At the r2SCAN+U level, FeMg30O32Zn [P4/mmm] shows a C_V at 50 K of 32 J/(mol K), a C_V at 100 K of 275 J/(mol K), a C_V at 200 K of 870 J/(mol K), a C_V at 298 K of 1184 J/(mol K), a C_V at 600 K of 1472 J/(mol K) and a C_V at 1000 K of 1549 J/(mol K).
According to DFT (r2SCAN), CoMnSb [Fm-3m] has an E_hull of 0.0 meV per atom, an atomization energy per atom of 3.69 eV/atom, a total density of states (TDOS) at E_F of 0.34 per eV per atom, a Sommerfeld constant without mass enhancement of 2.37 mJ/(mol K²), a D_calc of 7.87 g/cm^3 and a formation energy E_f calculated with spin–orbit coupling (SOC) of -0.188 eV/atom.